First-principles data

| Formula | Space group | Theory | Result |
|---|---|---|---|
| tungsten(VI) oxide | Pbcm | DFT (r2SCAN) | Δa/a (%) per 1% ΔV/V 0.40; Δb/b (%) per 1% ΔV/V 0.44; percent change in lattice parameter c per 1% change in volume 0.16 |
| Ba₅P₉ (barium phosphide) | Fdd2 | r²SCAN+rVV10 | Δa/a (%) per 1% ΔV/V 0.23; Δb/b (%) per 1% ΔV/V 0.40; percent change in lattice parameter c per 1% change in volume 0.37 |
| C14 Laves phase Co₂Nb | - | DFT (r2SCAN) | Δa/a (%) per 1% ΔV/V 0.31; percent change in lattice parameter c per 1% change in volume 0.39 |
| layered perovskite strontium orthotitanate | - | DFT (r2SCAN) | Δa/a (%) per 1% ΔV/V 0.33; percent change in lattice parameter c per 1% change in volume 0.34 |
| μ-Nb6Co7 | R-3m | DFT (r2SCAN) | Δa/a (%) per 1% ΔV/V 0.33; percent change in lattice parameter c per 1% change in volume 0.35 |
| YCu2 | Imma | DFT (r2SCAN) | Δa/a (%) per 1% ΔV/V 0.10; Δb/b (%) per 1% ΔV/V 0.56; percent change in lattice parameter c per 1% change in volume 0.34 |